## CaAl2O(BO3)2 (#167), Si substituting for B
r2SCAN with HSE06 band edges results
E(1+/0) - E_VBM: 3.17 eV
E_CBM - E(1+/0): 3.41 eV
E(0/1−) - E_VBM: 4.77 eV
E_CBM - E(0/1−): 1.82 eV

## ordered Mg0.5Cd0.5Te (#156), Al substituting for Mg
r2SCAN+rVV10 with HSE06 band edges results
E(1+/0) - E_VBM: 2.19 eV
E_CBM - E(1+/0): 0.03 eV